DFT results

Crystal  Symmetry  Functional  Result
Sr₂Pt(OH)₈  P2₁/c, no. 14  GW (G0W0 from r2SCAN)  calculated minimum direct band gap 5.82 eV; spectral weight of the quasiparticle peak at the VBM 0.79; QP renormalization factor Z_CBM 0.81; calculated band gap including spin-orbit coupling 5.75 eV; calculated lowest direct energy gap with spin–orbit effects 5.78 eV
KMn₂InCl₈  C2/m, no. 12  r2SCAN+U+rVV10  calculated minimum direct band gap 3.05 eV